Simulation summary

formula & symmetry & case & method & remark & surface energy [J/m²] \\
\hline
Mn2Ge (001) surface & I4/mmm, No. 139 & 6.1 Å thin film & DFT-LDA & doubtful: it includes the strain energy of another functional's geometry & 1.2 \\